DFT results

compound & space group & method & result \\
\hline
tetragonal UGeO4 & I41/a, No. 88 & r2SCAN+U & average Bader charge of U 2.74 e; average Bader charge of Ge 2.49 e; average Bader charge of O -1.31 e \\
tetragonal Ni5TiP & P4/mmm, No. 123 & r2SCAN meta-GGA & average Bader charge of Ti 1.48 e; average Bader charge of Ni -0.22 e; average Bader charge of P -0.38 e \\
orthorhombic PtIrRhFe & Pmmm, No. 47 & r2SCAN meta-GGA & average Bader charge of Fe 0.93 e; average Bader charge of Rh -0.08 e; average Bader charge of Ir -0.36 e; average Bader charge of Pt -0.49 e \\
tetragonal Sc2Ra3S6 & I4/mmm, No. 139 & r2SCAN+rVV10 & average Bader charge of Ra 1.54 e; average Bader charge of Sc 1.82 e; average Bader charge of S -1.38 e \\
cubic MnZr & Fd-3m, No. 227 & r2SCAN meta-GGA & average Bader charge of Zr 0.75 e; average Bader charge of Mn -0.75 e \\
orthorhombic NiTa2B2 & Immm, No. 71 & r2SCAN meta-GGA & average Bader charge of Ta 1.29 e; average Bader charge of Ni -0.47 e; average Bader charge of B -1.05 e \\
Cs2SiPo3 & C2/m & r2SCAN+rVV10 & average Bader charge of Cs 0.76 e; average Bader charge of Si 0.49 e; average Bader charge of Po -0.67 e \\
orthorhombic Ga2Mg3La & Immm, No. 71 & r2SCAN meta-GGA & average Bader charge of La 1.20 e; average Bader charge of Mg 1.34 e; average Bader charge of Ga -2.58 e \\
tetragonal MgThGd2 & P4/mmm, No. 123 & r2SCAN meta-GGA & average Bader charge of Gd 0.57 e; average Bader charge of Th -0.68 e; average Bader charge of Mg -0.46 e \\
Sr2RhIr3Ga4 & P-4m2 & r2SCAN meta-GGA & average Bader charge of Sr 1.41 e; average Bader charge of Rh -0.69 e; average Bader charge of Ir -1.30 e; average Bader charge of Ga 0.44 e \\
monoclinic RhCoCa3O6 & C2/c, No. 15 & r2SCAN+U & average Bader charge of Ca 1.59 e; average Bader charge of Co 1.34 e; average Bader charge of Rh 1.48 e; average Bader charge of O -1.26 e \\
tetragonal V4Cs2O9 & P42/m, No. 84 & r2SCAN+U & average Bader charge of Cs 0.90 e; average Bader charge of V 2.10 e; average Bader charge of O -1.13 e \\
Ca4IrIn & C2/c & r2SCAN meta-GGA & average Bader charge of Ca 1.22 e; average Bader charge of Ir -2.23 e; average Bader charge of In -2.65 e \\
orthorhombic FeNa5F8 & Cmmm, No. 65 & r2SCAN+U & average Bader charge of Na 0.90 e; average Bader charge of Fe 2.11 e; average Bader charge of F -0.83 e \\
triclinic BiGa2Au10 & P-1, No. 2 & r2SCAN meta-GGA & average Bader charge of Au -0.22 e; average Bader charge of Ga 0.75 e; average Bader charge of Bi 0.69 e \\
orthorhombic Ag5Pd6As & Immm, No. 71 & r2SCAN meta-GGA & average Bader charge of Pd -0.12 e; average Bader charge of Ag 0.10 e; average Bader charge of As 0.24 e \\